Simulation summary

When NbSe (P-6m2) is calculated with OFR2, the volume of the unit cell (2 atoms) is 35.10 Å³ and the volume per atom is 17.55 Å³.

We ran r2SCAN on the lead mercury tin telluride Pb3HgSnTe5 (No. 160) and found that its unit-cell volume (hexagonal axes, 30 atoms) is 988.8 Å³.

We ran PBE on ZrGeSiO6 (P2) and found that its cell volume V is 167.4 Å³, its number of formula units Z is 1 and its volume per atom is 18.60 Å³.

We ran SevenNet-l3i5 (machine-learned potential) on InGa2AlO6 (Cm) and found that its unit cell volume is 231.4 Å³, its number of formula units Z is 2 and its volume per atom is 11.57 Å³.

When BeCd4SeTe4 (No. 160) is calculated with HSE06, the conventional cell volume (hexagonal axes) is 941.4 Å³, the number of formula units Z is 3 and the volume per atom is 31.38 Å³.

When FeLaBC (No. 129) is calculated with r2SCAN, the conventional cell volume (8 atoms) is 116.6 Å³.

We ran r2SCAN+rVV10 on KB3O5 (C2/c) and found that its conventional cell volume is 809.3 Å³, its number of formula units Z is 8 and its volume per atom is 11.24 Å³.

When the Ba-Cu-In compound BaCuIn3 (No. 107) is calculated with r2SCAN, the unit cell volume is 264.1 Å³ and the number of atoms in the cell is 10.

We ran r2SCAN on MgScAlSe4 (P4122) and found that its volume of the conventional unit cell is 652.4 Å³ and its number of formula units Z is 4.

When PdSe2Br6 (No. 2) is calculated with SevenNet-0+D3(BJ) (machine-learned potential) (remark: doubtful: it relaxed to a cell whose proportions differ from the given one's by over 8%), the cell volume V is 273.8 Å³ and the number of atoms in the cell is 9.

We ran r2SCAN on CsCl-type PdMg (No. 221) and found that its conventional cell volume is 31.35 Å³ and its number of atoms in the cell is 2.

When the hafnium iridium boride Hf2Ir6B (No. 225) is calculated with mBEEF, the volume of the conventional unit cell is 502.3 Å³ and the number of atoms in the cell is 36.

When δ-YH2 is calculated with MACE-MPA-0 (machine-learned potential), the cell volume is 142.4 Å³ and the number of formula units Z is 4.

When the strontium zirconium arsenide SrZr2As3 (No. 164) is calculated with r2SCAN, the unit cell volume is 139.4 Å³ and the number of formula units Z is 1.

We ran r2SCAN on the cesium silver telluride CsAg5Te3 (No. 136) and found that its volume of the conventional unit cell (36 atoms) is 1007 Å³.

When GaNaGeSe3S (No. 1) is calculated with PET-OMAD-S (machine-learned potential), the volume of the conventional unit cell (7 atoms) is 185.8 Å³.